AgIr3La2Sb4 (P-4m2) | DFT-r2SCAN | E_above_hull: 58 meV per atom | cohesive energy E_c: 4.94 eV atom⁻¹ | density of states at the Fermi level: 0.43 per eV per atom | band value of the electronic specific heat coefficient: 10.2 mJ/(mol K²) | theoretical density: 10.67 g cm⁻³ | formation energy with SOC: -0.703 eV atom⁻¹